First-principles data

YAgGa3 (space group No. 119) by r2SCAN => energy above hull 0.0 meV/atom, cohesive energy 3.58 eV/atom, states at Fermi level 0.19 per eV per atom, unenhanced Sommerfeld coefficient 2.25 mJ/(mol K²), density 7.11 g/cm³
alpha-Mg4B2S6O25 by r2SCAN => vibrational entropy (50 K) 30 J/(mol K), vibrational entropy (100 K) 126 J/(mol K), vibrational entropy (200 K) 340 J/(mol K), vibrational entropy (298 K) 533 J/(mol K), vibrational entropy (600 K) 999 J/(mol K), vibrational entropy (1000 K) 1417 J/(mol K)